Simulation summary

compound	symmetry	method	result
Au3Rb2KCs3I3	#8	GGA-PBEsol	cell volume V (Z = 2) 1116 Å³
SrAuZn$_2$Sn	I4mm	GGA-PBEsol	volume of the unit cell 220.9 Å³; number of atoms in the cell 10
RbSrBi	Pnma	r2SCAN+rVV10	volume of the conventional unit cell 518.4 Å³; number of formula units Z 4
Sr$_2$GeO$_3$	Pbca	r²SCAN	unit-cell volume 814.1 Å³; number of formula units Z 8; volume per atom 16.96 Å³
ZrCuB	Cmcm	r²SCAN	unit-cell volume 153.7 Å³; number of atoms in the cell 12; volume per atom 12.81 Å³
Ir$_2$InAl	P4/mmm	MS-PBEl	unit cell volume 60.17 Å³; number of formula units Z 1
TaF$_4$	I4/mmm	rVV10	volume of the conventional unit cell (10 atoms) 132.5 Å³
InSnSb	P3m1	HSE06	volume of the unit cell (3 atoms) 87.91 Å³; volume per atom 29.30 Å³
ZrZn2Sb	I-4m2	PET-MAD-S 1.6 (machine-learned potential)	unit cell volume (8 atoms) 149.1 Å³; volume per atom 18.63 Å³
Br$_3$F	Cmc2$_1$	LDA	unit cell volume 377.4 Å³; number of atoms in the cell 16
rock-salt TaC	Fm$\bar{3}$m	GGA-PBEsol	unit cell volume 87.80 Å³; number of formula units Z 4; volume per atom 10.98 Å³
Co$_2$NiAl	P4/mmm	GGA-PBEsol	unit cell volume 43.86 Å³; number of atoms in the cell 4; volume per atom 10.96 Å³
MgZn$_2$Se$_3$	Pmn2$_1$	GGA-PBEsol	volume of the unit cell 282.7 Å³; number of atoms in the cell 12
Ba$_2$Ni$_3$	P$\bar{3}$m1	LDA	unit cell volume 127.6 Å³; number of formula units Z 1
CoZnSn$_2$O$_6$	R3	BEEF-vdW	unit-cell volume (hexagonal axes, 30 atoms) 359.6 Å³
Au$_5$Zn	R32	GGA-PBEsol	volume of the unit cell (hexagonal axes, Z = 3) 297.7 Å³; volume per atom 16.54 Å³
Cs$_2$RbBAs$_2$	C2/c	r2SCAN+rVV10	unit cell volume (Z = 4) 884.4 Å³; volume per atom 36.85 Å³
InAlN$_2$	P3m1	PET-MAD-S 1.6+D3(BJ) (machine-learned potential)	volume of the conventional unit cell 51.03 Å³; number of formula units Z 1
Cs$_2$LiIrCl$_6$	P$\bar{3}$m1	r2SCAN+rVV10	volume of the unit cell 260.8 Å³; number of atoms in the cell 10
HgZn$_2$S$_3$	P6$_3$mc	Stillinger-Weber (force field)	unit cell volume (12 atoms) 257.6 Å³
TaMoN	P4/nmm	r²SCAN	volume of the unit cell 73.99 Å³; number of atoms in the cell 6
CsK$_2$Ag$_2$H$_4$I$_4$F$_5$	P$\bar{4}$2m	r²SCAN	volume of the unit cell (36 atoms) 863.3 Å³
Dy$_2$MgO$_2$Cl$_4$	R$\bar{3}$m	r2SCAN+rVV10	unit cell volume (hexagonal axes, 27 atoms) 546.5 Å³
CaC$_2$As$_2$	Pm	r2SCAN+rVV10	unit cell volume 1045 Å³; number of atoms in the cell 60
TaTiCrRu	P4mm	r²SCAN	unit-cell volume (4 atoms) 59.01 Å³
BaH2GeO4	I-42d	GGA-PBEsol	cell volume 400.6 Å³; number of atoms in the cell 32
Fe2Ga3	P-3m1	revTPSS	cell volume V 70.70 Å³; number of formula units Z 1; volume per atom 14.14 Å³
Mg3Pd2Zn7	R-3m	r²SCAN	volume of the conventional unit cell (hexagonal axes, 36 atoms) 577.1 Å³
CuGaS2	P63/mmc	MS2	cell volume V (Z = 2) 154.5 Å³; volume per atom 19.31 Å³
RbTlRuF6	F-43m	GGA-PBEsol	volume of the unit cell (Z = 4) 619.5 Å³; volume per atom 17.21 Å³
Sc$_3$B	R$\bar{3}$m	PET-OMat-S (machine-learned potential)	conventional cell volume (hexagonal axes, Z = 3) 249.5 Å³
BiNiO$_3$	P4mm	PET-OMat-S (machine-learned potential)	conventional cell volume 60.19 Å³; number of atoms in the cell 5